| compound | symmetry | functional | result |
|---|---|---|---|
| Y2NiRhO6 | C2/m | r2SCAN+U | mean Bader charge (Y) 2.24 e; mean Bader charge (Ni) 1.35 e; mean Bader charge (Rh) 1.56 e; mean Bader charge (O) -1.23 e |
| KSr2NpO5 | Immm | r2SCAN+U | field gradient Vzz (K) 2.51 ×10²¹ V/m²; field gradient's asymmetry (K) 0.04; quadrupole coupling size (K) 3.65 MHz; highest NQR line (K) 1.83 MHz; field gradient Vzz (Sr) 6.52 ×10²¹ V/m²; field gradient's asymmetry (Sr) 0.67 |